Calculated properties

crystal  symmetry  theory  remark  result
SrGa$_{2}$SnO$_{6}$  R-3  r2SCAN meta-GGA  -  cell volume (hexagonal axes) 417.6 Å³; number of atoms in the cell 30
TiNiAl$_{6}$  C2  SevenNet-l3i5 (machine-learned potential)  doubtful: it relaxed to a cell whose proportions differ from the given one's by over 8%  volume of the conventional unit cell 730.7 Å³; number of formula units Z 6; volume per atom 15.22 Å³
Ti$_{3}$SnO$_{8}$  P2  DFT (PBEsol)  -  cell volume 127.5 Å³; number of atoms in the cell 12
MgCdO2  Pmmn  DFT (PBEsol)  -  unit cell volume (8 atoms) 89.85 Å³; volume per atom 11.23 Å³
rutile magnesium fluoride  -  vdW-DF3-opt2  -  cell volume (6 atoms) 66.30 Å³; volume per atom 11.05 Å³
NiCo$_{4}$Pd  P3m1  r2SCAN meta-GGA  -  cell volume V (Z = 1) 69.27 Å³
MgAl2SiO6  R3  HSE06 hybrid DFT  -  volume of the conventional unit cell (hexagonal axes) 256.9 Å³; number of atoms in the cell 30
KSb$_{5}$S$_{8}$  Pc  r²SCAN+rVV10  -  cell volume 1446 Å³; number of formula units Z 4
ScHfZr$_{3}$  Cm  DFT (PBEsol)  -  cell volume (Z = 2) 221.3 Å³; volume per atom 22.13 Å³
stannic oxide  P321  r2SCAN meta-GGA  -  conventional cell volume (Z = 9) 321.0 Å³; volume per atom 11.89 Å³
Sc$_{6}$NiPt$_{5}$  Cmmm  r2SCAN meta-GGA  -  conventional cell volume 417.8 Å³; number of formula units Z 2; volume per atom 17.41 Å³
TiW2Re4  I4mm  MACE-MPA-0 (machine-learned potential)  -  unit cell volume 213.9 Å³; number of atoms in the cell 14; volume per atom 15.28 Å³
fluorite-type CoSi2  Fm-3m  DFT (PBEsol)  -  cell volume (12 atoms) 150.0 Å³
TiMoSi2  P4/mbm  r2SCAN meta-GGA  -  unit cell volume 1151 Å³; number of formula units Z 20
Co2NiB3  P21/m  r2SCAN meta-GGA  -  volume of the unit cell (Z = 2) 92.16 Å³; volume per atom 7.680 Å³
Y2Ir2Li  Immm  DFT (PBEsol)  -  cell volume V 193.2 Å³; number of atoms in the cell 10